With PET-OMat-S (machine-learned potential), we obtain for ZnHgBi2As2 in Pm a unit cell volume (6 atoms) of 160.0 Å³.
Calculations on ZrTiSnSe6 in P3m1 with DFT (LDA) yield a unit cell volume of 206.1 Å³ and a number of atoms in the cell of 9.
With optB86b-vdW, we obtain for triclinic Tm(OH)3 in No. 1 a unit cell volume of 131.7 Å³ and a number of formula units Z of 2.
Calculations on orthorhombic Sr2ZrTiO6 in No. 38 with rigid-ion Morse (force field) (remark: doubtful) yield a volume of the unit cell of 264.2 Å³ and a number of formula units Z of 2.
With DFT (r2SCAN), we obtain for trigonal TiFe2P2 in No. 164 a unit cell volume (Z = 1) of 68.00 Å³.
With r²SCAN+rVV10, we obtain for La6Ge2Bi3Te in C2/m a conventional cell volume of 814.8 Å³ and a number of formula units Z of 2.
With PET-OMat-S+D3(BJ) (machine-learned potential), we obtain for AlSb a volume of the unit cell of 233.1 Å³, a number of formula units Z of 4 and a volume per atom of 29.13 Å³.
With r²SCAN+rVV10, we obtain for monoclinic IrTeF7 in No. 12 a cell volume V of 585.4 Å³, a number of atoms in the cell of 36 and a volume per atom of 16.26 Å³.
With DFT (r2SCAN), we obtain for triclinic HgTeO3 in No. 2 a cell volume V of 318.0 Å³ and a number of formula units Z of 4.
Calculations on monoclinic Zn5HgO6 in No. 12 with DFT (r2SCAN) yield a volume of the unit cell of 252.8 Å³ and a number of formula units Z of 2.
With TPSS, we obtain for Au a unit-cell volume (4 atoms) of 69.82 Å³.
Calculations on rhombohedral In3Al4P3As4 in No. 160 with DFT (r2SCAN) yield a unit cell volume (hexagonal axes, Z = 3) of 1011 Å³ and a volume per atom of 24.06 Å³.
Calculations on cubic SrNbO3 with MACE-MPA-0 (machine-learned potential) yield a unit cell volume (5 atoms) of 67.85 Å³.
With PET-OMat-S (machine-learned potential), we obtain for orthorhombic TaOS in No. 31 a cell volume V of 94.57 Å³ and a number of formula units Z of 2.
With PET-OMAD-S (machine-learned potential), we obtain for PtSeTe in P3m1 a volume of the unit cell (3 atoms) of 65.92 Å³.
With DFT (r2SCAN), we obtain for monoclinic AgZnScSe3 in No. 8 a volume of the unit cell of 311.6 Å³ and a number of formula units Z of 2.
Calculations on monoclinic Sm3Co2Ge4 in No. 12 with DFT (r2SCAN) yield a cell volume (18 atoms) of 355.0 Å³.
Calculations on tetragonal Ni6IrCu in No. 141 with DFT (r2SCAN) yield a volume of the unit cell (32 atoms) of 358.1 Å³.
Calculations on cubic Ba2ZrSnO6 in No. 225 with DFT (LDA) yield a unit-cell volume (Z = 4) of 562.5 Å³ and a volume per atom of 14.06 Å³.
With DFT (r2SCAN), we obtain for monoclinic Pb5Se5S in No. 12 a unit cell volume of 649.5 Å³ and a number of formula units Z of 2.
Calculations on zincblende GaN in No. 216 with DFT-PBEsol yield a cell volume (Z = 4) of 91.09 Å³.
With MACE-MPA-0 (machine-learned potential), we obtain for rhombohedral Hf6GaN in No. 148 a volume of the conventional unit cell (hexagonal axes, 24 atoms) of 450.8 Å³.
With DFT (r2SCAN), we obtain for hexagonal Lu2Mn3Ir in No. 194 a cell volume (12 atoms) of 211.8 Å³ and a volume per atom of 17.65 Å³.
With hybrid DFT (HSE06), we obtain for AuSbAs in P3m1 a volume of the conventional unit cell (3 atoms) of 65.56 Å³.
Calculations on rhombohedral Sr2Ca2Pt2Pd in No. 160 with vdW-DF-C09 yield a unit cell volume (hexagonal axes, Z = 3) of 521.2 Å³ and a volume per atom of 24.82 Å³.
With DFT-PBEsol, we obtain for monoclinic MgMoSe4 in No. 13 a cell volume V (Z = 2) of 273.6 Å³ and a volume per atom of 22.80 Å³.
Calculations on cubic Mn4Ni4BiSb3 in No. 215 with PET-OMat-S (machine-learned potential) yield a volume of the conventional unit cell (Z = 1) of 211.3 Å³.
Calculations on orthorhombic Sb2BiClI2 in No. 26 with DFT (LDA) yield a volume of the unit cell (12 atoms) of 397.2 Å³.
With DFT-PBEsol, we obtain for MgCdTeS in Cm a unit-cell volume of 449.0 Å³, a number of formula units Z of 4 and a volume per atom of 28.06 Å³.
Calculations on monoclinic RbKN4 in No. 12 with DFT-PBEsol yield a unit cell volume (12 atoms) of 229.9 Å³.
Calculations on Ru2PtNiAl4 in P4mm with r²SCAN+rVV10 yield a cell volume V (Z = 1) of 104.6 Å³.
With SevenNet-l3i5 (machine-learned potential), we obtain for tetragonal TiTaNbC3 in No. 107 a unit cell volume (12 atoms) of 132.2 Å³.